First-principles data

Crystal, Space group, Theory, Result
ScZrFe4, F-43m, "r2SCAN, with independent particles", film's extinction coefficient k at 193 nm 2.03; film's refractive index n at 193 nm 0.98
Ca3Ni4Si4, I-43m, "r2SCAN, with independent particles", film's extinction coefficient k at 193 nm 1.66; film's refractive index n at 193 nm 1.46; thickness for an optical density of 3 at 193 nm 66 nm